Within r²SCAN+rVV10 and r²SCAN, orthorhombic ordered Cd0.6Zn0.4Te0.2Se0.8 [Imm2] is found to have an average LO phonon energy of 26 meV.

rhombohedral HoCsS2 [R-3m] was studied in r²SCAN+rVV10 and r²SCAN, where its average LO phonon energy equals 33 meV.

Within r²SCAN+rVV10 and r²SCAN, BiSb3Te6 [R3m] is found to have an average LO phonon energy of 15 meV.

Within r2SCAN meta-GGA, monoclinic AuCuSeS3 [P2_1/m] is found to have an average LO phonon energy of 19 meV.

monoclinic ordered SiTe0.5Se1.5 [Cm] was studied in r²SCAN+rVV10 and r²SCAN, where its average LO phonon energy equals 48 meV.

Within r²SCAN+rVV10 and r²SCAN, rhombohedral GaSiTe [R-3m] is found to have an average LO phonon energy of 25 meV.

Within r²SCAN+rVV10 and r²SCAN, orthorhombic AuCdRbS2 [Pcca] is found to have an average LO phonon energy of 19 meV.

Within r²SCAN+rVV10 and r²SCAN, tetragonal AgErTe2 [P-42_1m] is found to have an average LO phonon energy of 18 meV.